NiBe2B (Pnma) by r2SCAN → net magnetic moment 0.00 μB/formula unit
Cu2ZnSiSe4 (I-42m) by r2SCAN → net magnetic moment 0.00 μB/formula unit
Cr2Na6O9 (#225) by r2SCAN → net magnetic moment 0.00 μB/formula unit
Al3CoTi2 (#194) by r2SCAN → net magnetic moment 2.74 μB/formula unit
Pd3Co3Fe (#44) by v2-sregTM (remark: another spin order may be lower) → net magnetic moment 9.17 μB/formula unit
ZnCo2Ge (Fm-3m) by WC → net magnetic moment 0.00 μB/formula unit
Au3SrRb (#63) by r2SCAN → net magnetic moment 0.00 μB/formula unit
BiPtGd2 (#221) by r2SCAN → net magnetic moment 14.7 μB/formula unit